AlGa7As4Sb4 (Pm) by DFT (PBEsol) → unit-cell volume (16 atoms) 410.3 Å³